When Cs2LiTaSe4 (space group Fddd, no. 70) is calculated with r²SCAN+rVV10, the energy above hull is 0.0 meV/atom, the cohesive energy is 4.14 eV/atom, the density is 4.62 g/cm³ and the formation energy with spin-orbit coupling is -1.352 eV/atom. We ran r2SCAN meta-GGA on the K3H2F(1 0 0) surface (space group Immm, no. 71) (5.8 Å thick) and found that its surface ionization energy is 3.62 eV. When the TeO3(0 0 1) surface (space group C2/m, no. 12) (terminated by 3 O over 2 Te) is calculated with r²SCAN+rVV10, the surface energy is 0.15 J/m2. When Tl2CdGeTe4 (space group I-42m) (at 300 K) is calculated with r²SCAN+rVV10, the frequency below which heat is carried (50%) is 29 cm-1 and the frequency below which heat is carried (90%) is 83 cm-1. When ordered Sb2Se0.5Te2.5 (space group P2/m, no. 10) is calculated with DFT-LDA, the volume is 29.7 Å³/atom. We ran r2SCAN meta-GGA on VCuAu (space group P4/nmm, no. 129) and found that its states at Fermi level with spin-orbit coupling is 0.50 per eV per atom. We ran r2SCAN meta-GGA on Sr4Zn3F14 (space group P-62m, no. 189) and found that its spontaneous polarisation is 0.0 μC/cm². When Bi4Si3O12 (space group I-43d) (at 300 K) is calculated with r2SCAN meta-GGA, the median free path (heat carriers) is 69 nm, the median speed (heat carriers) is 2.4 km/s and the median lifetime (heat carriers) is 24 ps. We ran r²SCAN+rVV10 on Pb3As2 (space group R-3m, no. 166) and found that its volume is 28.6 Å³/atom. When Ti8SiC3 (space group R-3m, no. 166) is calculated with GGA-PBEsol, the reflectance at 589 nm is 45.83 %, the refractive index at 589 nm is 2.809, the refractive index at 193 nm is 1.311 and the extinction coefficient at 193 nm is 2.383. We ran TASK on C2H12B2N2 (space group P21/c) and found that its hole mass (harmonic mean over directions) is 2.020 m_e. When CsKLi2Te2 (space group P4mm) is calculated with GGA-PBEsol, the elastic Debye temperature is 163.3 K. We ran r²SCAN+rVV10 with HSE06 band edges on the point defect V_{Cl} in Rb2PtCl6 (space group Fm-3m, no. 225) (under the most favorable growth conditions for the defect) and found that its formation energy with Fermi level at valence band top (charge +1) is -0.29 eV, its formation energy with Fermi level at valence band top (charge 0) is 0.80 eV and its formation energy with Fermi level at valence band top (charge -1) is 3.75 eV. We ran r²SCAN+SOC on CaSn2O3 (space group Pnma) and found that its undoped Seebeck coefficient (a, 900 K) is -827 μV/K, its undoped Seebeck coefficient (b, 900 K) is 208 μV/K and its undoped Seebeck coefficient (c, 900 K) is -599 μV/K. We ran r2SCAN meta-GGA on Sr2Mg12In7 (space group P-3) and found that its resistivity times mean free path along worst axis is 29.5 ×10⁻¹⁶ Ω m². We ran r2SCAN meta-GGA on TaTi3Si4C8 (space group R3m, no. 160) (under an applied pressure of 6 GPa) and found that its change in volume is -2.871 %. When Ag6Zn5Ga (space group Cmmm, no. 65) is calculated with r2SCAN meta-GGA, the elastic constant (C11) is 166 GPa, the elastic constant (C12) is 48.1 GPa, the elastic constant (C13) is 102 GPa, the elastic constant (C22) is 165 GPa, the elastic constant (C23) is 103 GPa and the elastic constant (C33) is 108 GPa. When RbHfSe2F (space group P2_1/m, no. 11) is calculated with r²SCAN+rVV10 shifted to the HSE06 gap, the theoretical onset above band gap is 0.36 eV, the onset of direct absorption at 10 per μm is 2.57 eV, the direct absorption at 589 nm is 0.00 per μm and the efficiency of an ideal solar cell 0.5 μm thick by direct absorption is 11.0 %. When the Cs2Mg3Te4(1 2 3) surface (space group Ibam, no. 72) is calculated with r²SCAN+rVV10, the surface energy is 0.35 J/m2. When HgCd4O5 (space group I4/m) is calculated with r2SCAN meta-GGA, the interband ε2 (3 eV) is 4.2 and the interband ε2 (5 eV) is 4.8. When half-Heusler MgNiBi (space group F-43m, no. 216) is calculated with r2SCAN meta-GGA, the highest phonon frequency is 234 cm-1, the mean phonon frequency is 152 cm-1, the Debye temperature of the mean phonon frequency is 291 K, the widest phonon gap is 50 cm-1, the zero point energy is 28.2 meV/atom and the isochoric specific heat at 298 K is 0.243 J/(g K). When the point defect F_{O} in ordered Zr0.75Ti0.25O2 (space group I-42m, no. 121) (Wyckoff 8i, at 0.21 0.21 0.16 in direct coordinates) is calculated with HSE06 hybrid DFT (remark: further charges may be stable), the transition level above valence band (+1/0) is 4.07 eV and the transition level below conduction band (+1/0) is 1.06 eV. When LaMnIrGe2 (space group I-4m2, no. 119) is calculated with r2SCAN meta-GGA, the largest spin moment within a sphere is 3.57 μB. When the MgAg(110)/PbF2(110) interface is calculated with r²SCAN+rVV10, the shortest distance across is 1.92 Å and the interface dipole is 1.03 eV. When Zr2TiCu (space group P4/mmm, no. 123) is calculated with r2SCAN meta-GGA, the states at the Fermi level per eV per atom of its element (Zr 4d) is 0.77, the states at the Fermi level per eV per atom of its element (Ti 3d) is 0.49 and the states at the Fermi level per eV per atom of its element (Cu 3d) is 0.066. We ran r²SCAN+rVV10 on the Ag(100)/RbMnF3(100) interface and found that its shortest distance across is 2.57 Å and its interface dipole is 0.464 eV. When Pd3Ni3Cd2 (space group Pmmm, no. 47) is calculated with GGA-PBEsol, the longitudinal speed of sound in a polycrystal is 4.719 km/s, the transverse speed of sound in a polycrystal is 2.222 km/s and the elastic Debye temperature is 308.9 K. When the SbSe2(2 0 -1) surface (space group C2/m, no. 12) (terminated by Se over Se and Sb) is calculated with r²SCAN+rVV10, the outer atoms move out from slab middle (Se) is 0.01 Å. When C2/m Al2O3(100) on F-43m InP(100), fit 2 is calculated with r²SCAN+rVV10 with HSE06 band edges, the valence offset (film less substrate) is -3.11 eV and the conduction offset (film less substrate) is 2.15 eV. We ran r2SCAN meta-GGA on ScVSn (space group P4/nmm, no. 129) and found that its interband ε2 (3 eV) is 15 and its interband ε2 (5 eV) is 8.2. We ran r²SCAN+rVV10 and r²SCAN on ordered Sr0.5Ca0.5Se0.5S0.5 (space group R3m, no. 160) and found that its electron Frohlich coupling is 1.57, its electron polaron binding is 55 meV, its electron polaron mass is 0.56 m_e, its hole Frohlich coupling is 1.94, its hole polaron binding is 68 meV and its hole polaron mass is 1.1 m_e. We ran HSE06 hybrid DFT on the Li_{i}-Ga_{As} complex in cubic GaAs and found that its transition level above valence band (+1/0) is 0.15 eV, its transition level below conduction band (+1/0) is 1.20 eV, its transition level above valence band (0/-1) is 0.39 eV and its transition level below conduction band (0/-1) is 0.96 eV.